Calculated properties

* Zr60Ir34Ti6 metallic glass (at.%): r²SCAN (remark: a learned potential made the glass) density (d) 10.295 g cm⁻³, average coordination number Z 12.29, mean bond length 3.048 Å, energy of formation from the elements -0.631 eV atom⁻¹
* Ba2MnO3 in No. 15: HSE (remark: not the ground state) calculated largest energy gap near the Fermi level 2.701 eV, calculated energy gap between occupied and unoccupied states 2.701 eV, largest on-site spin moment 4.133 μ_B
* SrHAsO4·H2O in No. 61: r²SCAN average Bader charge of Sr 1.71 e, average Bader charge of H 0.63 e, average Bader charge of As 2.80 e, average Bader charge of O -1.28 e
* Hf4AlC2Se in No. 187, under biaxial strain of +1.5% in the (0001) plane: r²SCAN out-of-plane strain normal to (0001) -0.839 %
* WMo3Te2S6 in No. 187, temperature: 600 K: r²SCAN+rVV10 frequency below which phonons contribute 50% of κL in 100 nm grains 108 cm^-1, frequency below which phonons contribute 90% of κL in 100 nm grains 159 cm^-1
* Al2Ti2O7 in No. 15, 12 GPa: TPSS mh* (harmonic average over directions) 2.399 m0
* LiEu3O4 in No. 62: r²SCAN reflectance (λ = 450 nm) 13 %, reflectance (λ = 550 nm) 11 %, reflectance (λ = 633 nm) 15 %, reflectance (λ = 650 nm) 15 %
* Zr5FeBi2 in No. 55: r²SCAN average volume per atom 22.6 Å^3/atom
* Ba4RuRe2O12 in R-3m: r²SCAN Re–O nearest-neighbor distance 1.83 Å, Ru–O nearest-neighbor distance 2.07 Å, Ba–O nearest-neighbor distance 2.77 Å
* Ce3Ga4Cl in No. 140: r²SCAN shortest Ga–Ga bond length 2.59 Å, Ce–Cl nearest-neighbor distance 2.81 Å
* P-421m BaSe3(100) on P63/mmc WSe2(0001): r²SCAN+rVV10 interfacial work of separation 0.27 J/m^2, minimum distance across the interface d_min 3.10 Å, interface dipole potential 0.11 eV
* Li3Pd4 in No. 148: r²SCAN+rVV10 K0 100 GPa
* FrYSe4 in No. 125: r²SCAN+rVV10 me* in the ab plane 0.36 m0, electron effective mass along the c axis 2.3 m0
* Ca2ZnN2 in No. 139, C_N: r²SCAN with HSE06 band edges (+/0) CTL above the VBM 0.52 eV, (+/0) CTL below the CBM 1.13 eV, (0/-) CTL above the VBM 1.00 eV, (0/-) CTL below the CBM 0.65 eV
* C15H10ClFO in No. 2: r²SCAN+rVV10 absolute value of the nuclear quadrupole coupling constant of chlorine 68.3 MHz, Cl NQR frequency ν_NQR (highest line) 34.3 MHz, fluorine electric field gradient (Vzz) 27.0 ×10²¹ V/m², asymmetry parameter η of the F EFG tensor 0.21
* KMgH3 in No. 63: HSE calculated smallest valence-to-conduction band separation at the same k-point 4.19 eV